DFT results

At the r²SCAN+rVV10 level, La2AlSe5 (Cm, no. 8) shows a volume of the conventional unit cell of 1736 Å³ and a number of atoms in the cell of 64.
According to PBEsol, Ti3CoPd2Ge3 (Amm2, no. 38) has a volume of the conventional unit cell (Z = 2) of 263.1 Å³.
At the rigid-ion Morse (force field) level, Sr2ZrTiO6 (Fm-3m, no. 225) shows a volume of the conventional unit cell of 525.8 Å³ and a number of formula units Z of 4.
According to mBEEF, Mo3Pd (Pm-3n, no. 223) has a volume of the conventional unit cell (Z = 2) of 120.6 Å³.
At the PBEsol level, Na2ZnSiSe4 (I-4, no. 82) shows a volume of the conventional unit cell of 402.1 Å³ and a number of formula units Z of 2.
At the PBE level, HfTiGeSi3 (C2, no. 5) shows a volume of the conventional unit cell of 188.5 Å³ and a number of formula units Z of 2.
At the PET-MAD-S 1.6 (machine-learned potential) level, WVC2 (Pmm2, no. 25) shows a volume of the conventional unit cell of 39.44 Å³ and a number of atoms in the cell of 4.
At the HSE06 level, Y3ZnAl3Si2 (P-62m, no. 189) shows a volume of the conventional unit cell of 176.1 Å³ and a number of formula units Z of 1.
According to r2SCAN, tetragonal TiIr has a volume of the conventional unit cell of 29.84 Å³, a number of atoms in the cell of 2 and a volume per atom of 14.92 Å³.
According to PET-OMAD-S (machine-learned potential), Re3Ga (Pm-3n, no. 223) has a volume of the conventional unit cell (8 atoms) of 115.0 Å³ and a volume per atom of 14.37 Å³.
At the PBEsol level, SnS (P-6m2, no. 187) shows a volume of the conventional unit cell (2 atoms) of 46.45 Å³.
At the r2SCAN level, vacancy-ordered double perovskite K2HfCl6 shows a volume of the conventional unit cell (Z = 4) of 993.4 Å³.
According to PET-OMat-S (machine-learned potential), eta-Cu2In (P6_3/mmc, no. 194) has a volume of the conventional unit cell (Z = 2) of 92.27 Å³ and a volume per atom of 15.38 Å³.
According to PBEsol, Ba2N (R-3m) has a volume of the conventional unit cell (hexagonal axes, Z = 3) of 299.3 Å³.
According to SevenNet-l3i5 (machine-learned potential), Ga4Sb3N (P-43m, no. 215) has a volume of the conventional unit cell of 188.3 Å³ and a number of atoms in the cell of 8.
At the r²SCAN+rVV10 level, C3H9Cl3GaOP (Cc, no. 9) shows a volume of the conventional unit cell (Z = 4) of 958.3 Å³.
At the PBEsol level, Cs2NaInF6 (Fm-3m) shows a volume of the conventional unit cell (Z = 4) of 698.0 Å³.
According to r²SCAN+rVV10, ScSbTe3 (Pnma) has a volume of the conventional unit cell of 649.0 Å³ and a number of formula units Z of 4.
According to r2SCAN, AlHfF7 (Pnma, no. 62) has a volume of the conventional unit cell of 439.9 Å³ and a number of formula units Z of 4.
At the r2SCAN level, SnGe2N4 (Fd-3m) shows a volume of the conventional unit cell of 616.0 Å³, a number of atoms in the cell of 56 and a volume per atom of 11.00 Å³.
At the PBE level, PtTe2 (P-3m1, no. 164) shows a volume of the conventional unit cell of 77.21 Å³ and a number of formula units Z of 1.
At the rigid-ion Morse (force field) level, MgSnO3 (Cm, no. 8) shows a volume of the conventional unit cell (20 atoms) of 225.0 Å³.
According to PET-OMat-S (machine-learned potential), defect chalcopyrite CdAl2Te4 (I-4, no. 82) has a volume of the conventional unit cell (Z = 2) of 473.0 Å³.
According to r2SCAN, TiO2 (P3_221, no. 154) has a volume of the conventional unit cell (Z = 3) of 178.1 Å³.
According to r2SCAN, wurtz-kesterite Li2ZnSnS4 has a volume of the conventional unit cell (Z = 2) of 342.9 Å³.
At the HSE06 level, CsPSO2 (Immm, no. 71) shows a volume of the conventional unit cell (Z = 4) of 538.2 Å³.
According to PBEsol, HfZrC2 (R-3m) has a volume of the conventional unit cell (hexagonal axes, 12 atoms) of 149.7 Å³.
At the r2SCAN level, Ba3NbN3 (P63/m) shows a volume of the conventional unit cell of 344.8 Å³ and a number of atoms in the cell of 14.
According to r2SCAN, YSc5N5 (Cm) has a volume of the conventional unit cell of 290.2 Å³ and a number of formula units Z of 2.
According to PBEsol, Heusler NbCo2Ga has a volume of the conventional unit cell of 203.1 Å³ and a number of atoms in the cell of 16.
According to HSE06+D3(BJ), GaAl2Te3 (C2/m) has a volume of the conventional unit cell (Z = 4) of 697.5 Å³.
At the PBEsol level, YInGaAlN4 (Pm, no. 6) shows a volume of the conventional unit cell (Z = 1) of 107.4 Å³ and a volume per atom of 13.42 Å³.